DFT results

Task: estimate the HSE06 result for SnNbSe2 (tin niobium selenide) (space group P6_3/mmc).
Answer: calculated band gap 0.0 eV

Task: estimate the HSE06 result for NaLaMgWO6 (space group C2/m).
Answer: calculated band gap 4.6 eV

Task: estimate the GW (G0W0 from r2SCAN) result for Rb2NaTiF6 (rubidium sodium titanium fluoride) (space group Immm).
Answer: calculated band gap 4.7 eV

Task: estimate the HSE06 result for Ag2HgGeS3Te (space group Cm).
Answer: calculated band gap 0.9 eV